First-principles data

At the PBEsol level, tetragonal CuCsO in I4/mmm shows a cell volume of 562.9 Å³ and a number of formula units Z of 8.
At the LAK level, cubic AgCo$_2$Nb in Pm$\bar{3}$m shows a conventional cell volume of 234.9 Å³ and a number of formula units Z of 4.
At the r2SCAN level, cubic B$_4$PN$_3$ in P$\bar{4}$3m shows a unit cell volume of 58.71 Å³ and a number of formula units Z of 1.
According to r2SCAN, monoclinic Au$_2$CuPd$_2$ in C2/m has a conventional cell volume (10 atoms) of 153.2 Å³.
At the r2SCAN+rVV10 level, monoclinic C$_8$H$_{18}$N$_4$O$_6$ in P2$_1$/c shows a unit cell volume of 573.2 Å³ and a number of atoms in the cell of 72.
At the r2SCAN+D3 level, GdSI in P21/c shows a unit-cell volume (Z = 4) of 343.7 Å³.
According to HSE06, NdCuGa3 in #107 has a cell volume V of 185.7 Å³, a number of formula units Z of 2 and a volume per atom of 18.57 Å³.
At the HSE06 level, hexagonal WLuB$_4$ in P6/mmm shows a volume of the unit cell (Z = 1) of 57.66 Å³.
At the PBEsol level, trigonal Ga$_2$Al$_2$Ca in P$\bar{3}$m1 shows a unit cell volume of 109.5 Å³ and a number of formula units Z of 1.
At the HSE06 level, tetragonal AlZrSc in I4mm shows a conventional cell volume of 125.9 Å³ and a number of formula units Z of 2.
According to PBE, monoclinic Ge$_3$Si$_5$C$_4$ in Pm has a unit-cell volume of 165.4 Å³ and a number of formula units Z of 1.
At the r2SCAN+rVV10 level, CaMg4Bi2Te2 in P-3m1 shows a cell volume (9 atoms) of 280.9 Å³ and a volume per atom of 31.21 Å³.